- SrCuP2O7 [P21/c]: r²SCAN (remark: without LO-TO splitting) highest phonon wavenumber at q = 0 (without LO–TO splitting) 1193 cm-1
- Bi2In2Sn [C2/m, #12], (100) in-plane biaxial strain of +1%: PET-MAD-S 1.6 (machine-learned potential) (remark: doubtful: it relaxed to a cell whose proportions differ from the given one's by over 8%; without LO-TO splitting) highest phonon wavenumber at q = 0 (without LO–TO splitting) 138 cm-1
- TaO(AsO4) [Cc]: r²SCAN (remark: without LO-TO splitting) highest phonon wavenumber at q = 0 (without LO–TO splitting) 1023 cm-1
- MnGa [Cmcm]: r²SCAN (remark: without LO-TO splitting) highest phonon wavenumber at q = 0 (without LO–TO splitting) 258 cm-1
- Ca2GeO4 [Ama2, #40]: SevenNet-l3i5 (machine-learned potential) (remark: without LO-TO splitting) highest phonon wavenumber at q = 0 (without LO–TO splitting) 712 cm-1
- AlHfS2 [R-3m, #166]: MACE-MPA-0 (machine-learned potential) (remark: without LO-TO splitting) highest phonon wavenumber at q = 0 (without LO–TO splitting) 318 cm-1
- AuPtRuV [Pmmm, #47], (100) in-plane biaxial strain of +1.5%: r²SCAN (remark: doubtful; without LO-TO splitting) highest phonon wavenumber at q = 0 (without LO–TO splitting) 203 cm-1
- H2ILi [P2_1/m, #11]: rVV10 (remark: without LO-TO splitting) highest phonon wavenumber at q = 0 (without LO–TO splitting) 4249 cm-1
- CuInSSe2Zr [Cmcm, #63]: r²SCAN (remark: without LO-TO splitting) highest phonon wavenumber at q = 0 (without LO–TO splitting) 318 cm-1
- Cu2Sn [Fm-3m]: LDA (remark: without LO-TO splitting) highest phonon wavenumber at q = 0 (without LO–TO splitting) 207 cm-1
- AlBaGaPo4 [I222, #23]: PET-MAD-S 1.6+D3(BJ) (machine-learned potential) (remark: without LO-TO splitting) highest phonon wavenumber at q = 0 (without LO–TO splitting) 305 cm-1
- LiLuPtSn [F-43m, #216]: PBEsol (remark: without LO-TO splitting) highest phonon wavenumber at q = 0 (without LO–TO splitting) 346 cm-1
- MnNi2 [P-3m1, #164]: MACE-MPA-0 (machine-learned potential) (remark: not the ground state; without LO-TO splitting) highest phonon wavenumber at q = 0 (without LO–TO splitting) 232 cm-1
- Ca3Cu2Mg2Sb4 [P-3m1, #164]: r²SCAN+rVV10 (remark: without LO-TO splitting) highest phonon wavenumber at q = 0 (without LO–TO splitting) 269 cm-1
- IrPt10Rh [I4/mmm, #139], external pressure of 3 GPa: r²SCAN (remark: without LO-TO splitting) highest phonon wavenumber at q = 0 (without LO–TO splitting) 209 cm-1
- Ag2As2Ba [I4/mmm, #139], lattice parameters set to BaAg2Si2 values: PBEsol (remark: without LO-TO splitting) highest phonon wavenumber at q = 0 (without LO–TO splitting) 244 cm-1
- As2SeTe2 [R-3m, #166]: r²SCAN+rVV10 (remark: without LO-TO splitting) highest phonon wavenumber at q = 0 (without LO–TO splitting) 224 cm-1
- L10 NiPt: r²SCAN (remark: without LO-TO splitting) highest phonon wavenumber at q = 0 (without LO–TO splitting) 236 cm-1
- KO12P3Th2 [C2/c, #15]: r²SCAN (remark: has imaginary modes; without LO-TO splitting) highest phonon wavenumber at q = 0 (without LO–TO splitting) 1144 cm-1
- Bi2In5PSb2 [R3m, #160]: r²SCAN (remark: without LO-TO splitting) highest phonon wavenumber at q = 0 (without LO–TO splitting) 291 cm-1
- GeAs2O7 [P-1]: r²SCAN (remark: without LO-TO splitting) highest phonon wavenumber at q = 0 (without LO–TO splitting) 986 cm-1
- Ba2GeHfO6 [P4/mmm, #123]: SevenNet-l3i5 (machine-learned potential) (remark: without LO-TO splitting) highest phonon wavenumber at q = 0 (without LO–TO splitting) 638 cm-1
- CdCuLu [P6_3/mmc, #194]: r²SCAN (remark: without LO-TO splitting) highest phonon wavenumber at q = 0 (without LO–TO splitting) 184 cm-1
- Pb2ZrTiO6 [R3m]: r²SCANh (remark: without LO-TO splitting) highest phonon wavenumber at q = 0 (without LO–TO splitting) 817 cm-1
- In4GaSb5 [I-4]: LDA (remark: without LO-TO splitting) highest phonon wavenumber at q = 0 (without LO–TO splitting) 205 cm-1
- Pt3AgIn2 [P4/mmm]: PET-OMAD-S (machine-learned potential) (remark: without LO-TO splitting) highest phonon wavenumber at q = 0 (without LO–TO splitting) 178 cm-1
- BaCuO4 [P-1, #2]: r²SCAN (remark: without LO-TO splitting) highest phonon wavenumber at q = 0 (without LO–TO splitting) 1180 cm-1
- Ga2AlP2As [P-3m1], at 6 GPa: PBEsol (remark: without LO-TO splitting) highest phonon wavenumber at q = 0 (without LO–TO splitting) 306 cm-1
- zinc-blende AlP [F-43m], -1% uniaxial strain along [110]: PBEsol (remark: without LO-TO splitting) highest phonon wavenumber at q = 0 (without LO–TO splitting) 439 cm-1 [lab value: unstrained AlP (zincblende, F-43m): zone-centre TO phonon 439.4 cm⁻¹ (single crystal)]
- AuNTi3 [Pm-3m, #221], +3% biaxial strain in (001), no Poisson relaxation: HSE06 (remark: without LO-TO splitting) highest phonon wavenumber at q = 0 (without LO–TO splitting) 635 cm-1
- ordered Ga0.4Al0.6P0.4As0.6 [R3m, #160]: PET-MAD-S 1.6 (machine-learned potential) (remark: without LO-TO splitting) highest phonon wavenumber at q = 0 (without LO–TO splitting) 440 cm-1
- Cu2TiZn [F-43m, #216]: HSE06 (remark: without LO-TO splitting) highest phonon wavenumber at q = 0 (without LO–TO splitting) 277 cm-1